formula; space group; system; method; remark; result
Mg2ZnCdSeTe3; Pm; -; PBEsol; -; CBM effective mass 0.13 m0
hexagonal Y3Co2In4; P-6, #174; -; HSE06; -; formation energy from the elements -0.32 eV/atom
rhombohedral YTiN2; R-3m, #166; -; r²SCAN; -; "closest Ti–N contact distance 2.18 Å; closest Y–N contact distance 2.38 Å"
In(101) on α-MoB-type MoB(112); -; -; r2SCAN+rVV10; -; "interfacial work of separation 2.06 J/m2; work of adhesion (limited to the metal's work of cohesion) 1.03 J/m2; Young–Dupré contact angle 0 °; interfacial distance 2.05 Å"
triclinic Bi2CuS3; P-1, #2; -; r2SCAN+rVV10; -; "ΔE_hull 127 meV per atom; E_coh 3.33 eV/atom; mass density 6.51 g/cm³; formation energy with SOC -0.180 eV/atom"
bilayer ZrTeS; -; -; r2SCAN+rVV10; -; "out-of-plane interlayer force constant per unit area 52.9 GPa/nm; shear stiffness 15.6 GPa/nm; interlayer gap measured between outermost atom centers 3.198 Å"
rhombohedral AgScO2(0001)/tetragonal CdAs2(110) interface; -; -; r2SCAN+rVV10; -; "interfacial work of separation 2.05 J/m2; shortest interfacial contact distance 2.06 Å; interfacial dipole energy -0.423 eV"
tetragonal Ni4Au5; I4/mmm, #139; -; SevenNet-0 (machine-learned potential); doubtful: it relaxed to a cell whose proportions differ from the given one's by over 8%; volume per atom 14.9 Å3/atom
BaGa; R-3m; +1.5% uniaxial strain along [11-20]; r²SCAN; -; "lattice constant c 27.56 Å; mass density 4.316 g/cm³; mean nearest-neighbour (NN) spacing 3.021 Å; d_min(Ba–first shell) 3.483 Å; maximum first-shell bond length around barium 3.524 Å; average transverse strain -0.217 %"
(0 0 1)-oriented orthorhombic rubidium tetrabromozincate surface; Pnma, #62; terminated by Rb over 2 Br; r2SCAN+rVV10; -; specific surface energy 0.15 J/m2
orthorhombic BaTm2O4; Cmcm, #63; K incorporated on the Ba sublattice; r2SCAN, against HSE06's band edges; 4f levels left out; "acceptor ionisation energy (E_A − E_V) 1.12 eV; ionization energy of the deepest defect level, measured from the nearer band edge 1.12 eV"
Sc4ZnGaAl2; R-3m; -; r²SCAN; -; "elastic modulus c11 178 GPa; elastic modulus c12 46.3 GPa; elastic modulus c13 21.3 GPa; elastic modulus c33 203 GPa; elastic modulus c44 40.4 GPa; elastic modulus c14 -35.2 GPa"
NiMn2O4; Imma; neutral O vacancy (next to 2 Mn and 2 Ni), 28-atom cell; BLYP; -; "net μ_spin per cell 0.000 μB; largest atomic spin magnetic moment 4.426 μB"
Mn4NiRhGaSi; Pmm2; -; LDA, by the generalised Bloch theorem; -; "energy lowering from the most stable collinear to a spiral spin structure, calculated with generalised Bloch boundary conditions 8.2 meV per magnetic atom; spin-spiral period from the generalized Bloch theorem 18 Å"
orthorhombic Ca3Rh8B6; Fmmm, #69; -; r²SCAN; -; "ħω_p,a 3.6 eV; Drude plasma frequency along b 3.2 eV; ħω_p,c 3.3 eV"
monoclinic ZnNiP4O12; C2/c, #15; -; r2SCAN+U; -; "Zn 3d orbital occupancy per atom 10; VBM-referenced center of mass of the occupied Zn 3d partial DOS -3.43 eV; Ni 3d orbital occupancy per atom 8.2; VBM-referenced center of mass of the occupied Ni 3d partial DOS -1.82 eV; P 3p orbital occupancy per atom 1.1; VBM-referenced center of mass of the occupied P 3p partial DOS -6.05 eV"
rhombohedral Ta2Si5C7; R3m, #160; -; r²SCAN; -; electronic density of states near the Fermi level (within about 0.4 eV) 0.209 states/eV per atom
monoclinic Sc3Se2S2; C2/m, #12; +1% equibiaxial strain in (001); PBEsol; without LO-TO splitting; top zone-centre optical mode 314 cm^-1
VCl3; P-1; at 600 K; r2SCAN+U+rVV10; -; "a-axis κ_ph within one 100 nm crystallite 2.4 W/(m·K); lattice thermal conductivity κ_L of an individual 100 nm crystallite along the b axis 2.3 W/(m·K); lattice contribution to the thermal conductivity along c within one grain of size 100 nm 0.90 W/(m·K)"
rhombohedral Ba8InN4; R-3m, #166; keeping the Sr8InN4 lattice; r²SCAN; doubtful: the average over energy may be far from the value at the Fermi level itself, and can even change the other way; electronic density of states near the Fermi level (within about 0.4 eV) 0.485 states/eV per atom
orthorhombic magnesium tetraboride; Pnma, #62; Cl incorporated on the B sublattice (5-fold site), 1 out of 32; rev-vdW-DF2; -; "computed largest energy gap near the Fermi level 0.635 eV; computed energy separation between the highest filled and lowest empty states 0.635 eV"
LaRhIrO6; P-31c; at 600 K; r²SCAN; -; "ω at 50% κ_ph accumulation (100 nm grains) 70 cm^-1; ω at 90% κ_ph accumulation (100 nm grains) 218 cm^-1"
LiReO3; R3c; -; r²SCAN; -; "V_zz(Li) 0.11 ×10²¹ V/m²; Li quadrupolar asymmetry parameter η_Q 0.08; Li NQCC (absolute value) 0.110 MHz; highest pure quadrupole resonance frequency of lithium 0.055 MHz; V_zz(Re) -6.21 ×10²¹ V/m²; Re quadrupolar asymmetry parameter η_Q 0.74"
rhombohedral MgHf2C; R-3m, #166; -; r²SCAN; -; resistivity × MFP, worst axis 30.5 ×10⁻¹⁶ Ω m²
Cd7HgTe8; P3m1; -; DD-PBE0; -; computed minimum direct band gap 1.024 eV
cubic CdTe(110)/cubic InP(110) interface; -; -; r2SCAN+rVV10 with HSE06 band edges; -; "hole barrier from CdTe into InP 0.04 eV; electron barrier from InP into CdTe -0.05 eV"
tetragonal NiMnSe2; P-4m2, #115; -; HSE06; -; computed spin-resolved band gap (one channel) 2.67 eV
orthorhombic dithorium oxide phosphate; Cmce, #64; -; r²SCAN; without LO-TO splitting; top zone-centre optical mode 1223 cm^-1
MoCr3; Fm-3m; -; r²SCAN; -; DOS at E_F 0.22 per eV per atom
rhombohedral Ba2PdCuAl6; R-3m, #166; -; OFR2; -; electronic density of states near the Fermi level (within about 0.2 eV) 0.286 states/eV per atom
tetragonal B3N2P; I-4m2, #119; 5 GPa; rev-vdW-DF2; -; computed band gap 1.37 eV
(1 1 -2)-oriented monoclinic BaPdF5 surface; C2/c, #15; -; r²SCAN; -; specific surface energy 0.38 J/m2